Computed values

formula & space group & theory & CIELAB lightness L* & CIELAB a* & CIELAB yellow-blue coordinate b* & C*$_{ab}$ \\
\hline
Th2Au3Zn & Imm2 & r²SCAN & 84 & -6 & 14 & 16 \\
calcium nickel germanide (Ca$_2$Ni$_3$Ge$_2$) & Pmma, no. 51 & r²SCAN & 77 & 3 & 1 & 3 \\
Ba2SrPt2 & C2/m & r²SCAN & 66 & -1 & -1 & 1 \\
gold indium sulfide (AuIn$_2$S) & R-3m, no. 166 & r²SCAN & 82 & 0.00 & 4 & 4 \\
K3Hg4F12 & Im-3 & r²SCAN & 22 & -7 & 0.00 & 7 \\
nickel indium antimonide (Ni$_4$InSb$_{12}$) & Im-3, no. 204 & r²SCAN & 82 & -1 & 0.00 & 1 \\
thulium sulfide (Tm$_5$S$_7$) & C2/m, no. 12 & r²SCAN & 45 & 2 & -9 & 9 \\
vanadium indium gallium carbide (V$_4$InGaC$_2$) & P-6m2, no. 187 & r²SCAN & 77 & 2 & 0.00 & 2 \\
V-Co-Ir compound VCo$_2$Ir & P4/mmm, no. 123 & r²SCAN & 86 & -1 & 1 & 1 \\
nickel aluminum arsenide (Ni$_7$AlAs$_2$) & I4/mmm, no. 139 & r²SCAN & 83 & -2 & 10 & 10 \\
Cr-Rh-Cu compound CrRh$_5$Cu$_2$ & I4/mmm, no. 139 & r²SCAN & 88 & 1 & 2 & 2 \\
Ca-Mg-Au compound Ca$_2$MgAu$_3$ & P-3m1, no. 164 & r²SCAN & 88 & 1 & 4 & 4 \\
Hf4ZnGaC2 & P-6m2 & r²SCAN & 70 & 7 & 1 & 7 \\
Hf-Co-Sn compound Hf$_7$Co$_2$Sn$_2$ & Imm2, no. 44 & r²SCAN & 76 & 1 & 3 & 3 \\
Ca-Pd-Au-Zn compound Ca$_2$PdAu$_3$Zn$_4$ & P-4m2, no. 115 & r²SCAN & 87 & -1 & 5 & 5 \\
rubidium copper gold bromide (Rb$_2$Cu$_2$AuBr$_6$) & C2/m, no. 12 & r²SCAN+rVV10 & 42 & 2 & -2 & 3 \\